DFT results

r2SCAN+rVV10 run on tetragonal Cl4I2K2Ti (I4/mmm) finished: principal EFG component V_zz at the K site = 0.83 ×10²¹ V/m², η of the EFG at K = 0.00, K NQCC (absolute value) = 1.21 MHz, highest pure quadrupole resonance frequency of potassium = 0.607 MHz, principal EFG component V_zz at the Ti site = 4.81 ×10²¹ V/m², η of the EFG at Ti = 0.00
LDA run on Au7CuSn8 (P-3m1), neutral Au vacancy (site 2 of 4), 48-atom cell, from the pure elements (remark: doubtful: it includes the strain energy of another functional's geometry) finished: defect formation enthalpy ΔH_f = 1.09 eV